First-principles data

| compound | symmetry | theory | result |
|---|---|---|---|
| SrZn2Br6 | C2/c | r2SCAN+rVV10 | volume of the conventional unit cell (36 atoms) 1141 Å³ |
| ZrV3O6 | R-3 | MACE-MPA-0 (machine-learned potential) | volume of the conventional unit cell (hexagonal axes, 60 atoms) 826.9 Å³ |
| NiAs-type iron monoantimonide | P6₃/mmc | DFT-r2SCAN | volume of the conventional unit cell (Z = 2) 73.88 Å³; volume per atom 18.47 Å³ |
| MoO₆Sc₃ | R-3 | r2SCAN+U | volume of the conventional unit cell (hexagonal axes, Z = 6) 723.6 Å³ |
| Cl₆KRbSn | P3m1 | DFT-r2SCAN | volume of the conventional unit cell (Z = 1) 260.1 Å³; volume per atom 28.90 Å³ |
| Co₂Mo | P6₃/mmc | EAM (force field) | volume of the conventional unit cell (Z = 4) 156.2 Å³ |
| C2H18CdN2O12S2 | P-1 | rVV10 | volume of the conventional unit cell 335.9 Å³; number of formula units Z 1 |
| ThPtHg2 | F-43m | DFT-r2SCAN | volume of the conventional unit cell 362.4 Å³; number of atoms in the cell 16 |
| Al₃As₃B₅N₅ | P3m1 | rev-vdW-DF2 | volume of the conventional unit cell (16 atoms) 179.8 Å³ |
| CuGeTi₂ | P4/mmm | MACE-MPA-0 (machine-learned potential) | volume of the conventional unit cell (Z = 1) 58.86 Å³ |
| Ir₂Lu | P6₃/mmc | DFT-PBE | volume of the conventional unit cell 211.3 Å³; number of formula units Z 4 |
| Cd₃Cl₂O₆Te₂ | C2/m | r2SCAN+rVV10 | volume of the conventional unit cell 480.0 Å³; number of atoms in the cell 26; volume per atom 18.46 Å³ |